First-principles data

1. β-ZrMo2O8, n-type carriers: r2SCAN+SOC peak τ-scaled power factor σS²/τ at 300 K 6.7 ×10¹⁰ W/(m K² s), peak τ-scaled power factor σS²/τ at 600 K 15 ×10¹⁰ W/(m K² s), peak τ-scaled power factor σS²/τ at 900 K 20 ×10¹⁰ W/(m K² s)
2. AgCuGa2Se4 (space group #82), valence-band holes: HSE06+SOC peak τ-scaled power factor σS²/τ at 300 K 9.0 ×10¹⁰ W/(m K² s), peak τ-scaled power factor σS²/τ at 600 K 31 ×10¹⁰ W/(m K² s), peak τ-scaled power factor σS²/τ at 900 K 53 ×10¹⁰ W/(m K² s)
3. MgGeF6 (space group #148), n-type carriers: r2SCAN+SOC peak τ-scaled power factor σS²/τ at 300 K 3.3 ×10¹⁰ W/(m K² s), peak τ-scaled power factor σS²/τ at 600 K 9.2 ×10¹⁰ W/(m K² s), peak τ-scaled power factor σS²/τ at 900 K 16 ×10¹⁰ W/(m K² s)
4. PtCr2O8 (space group #12), valence-band holes: r2SCAN+SOC (remark: The undoped crystal's own electrons and holes change the coefficient by 10 μV/K or more up to 10¹⁹ per cm³ at 900 K, and the second set's often at heavier doping and lower temperature too. Those values, of which some even have their sign reversed, hang on the gap, and on giving electrons and holes the same relaxation time. r2SCAN usually makes a gap too narrow. HSE06 gives these bands a gap of 2.12 eV) peak τ-scaled power factor σS²/τ at 300 K 16 ×10¹⁰ W/(m K² s), peak τ-scaled power factor σS²/τ at 600 K 25 ×10¹⁰ W/(m K² s), peak τ-scaled power factor σS²/τ at 900 K 26 ×10¹⁰ W/(m K² s)
5. Ag2GeO3 (space group #19), valence-band holes: HSE06+SOC peak τ-scaled power factor σS²/τ at 300 K 7.3 ×10¹⁰ W/(m K² s), peak τ-scaled power factor σS²/τ at 600 K 12 ×10¹⁰ W/(m K² s), peak τ-scaled power factor σS²/τ at 900 K 16 ×10¹⁰ W/(m K² s)
6. YPSe4 (space group #2), valence-band holes: HSE06+SOC peak τ-scaled power factor σS²/τ at 300 K 13 ×10¹⁰ W/(m K² s), peak τ-scaled power factor σS²/τ at 600 K 20 ×10¹⁰ W/(m K² s), peak τ-scaled power factor σS²/τ at 900 K 25 ×10¹⁰ W/(m K² s)
7. BaLa2PtO5 (space group P4/mbm), holes: r2SCAN+SOC peak τ-scaled power factor σS²/τ at 300 K 9.6 ×10¹⁰ W/(m K² s), peak τ-scaled power factor σS²/τ at 600 K 15 ×10¹⁰ W/(m K² s), peak τ-scaled power factor σS²/τ at 900 K 14 ×10¹⁰ W/(m K² s)
8. SnO (space group #31), n-type carriers: r2SCAN+SOC (S²σ/τ)_max at T = 300 K subject to abs(S) ≥ 100 μV/K 3.7 ×10¹⁰ W/(m K² s), (S²σ/τ)_max at T = 600 K subject to abs(S) ≥ 100 μV/K 26 ×10¹⁰ W/(m K² s)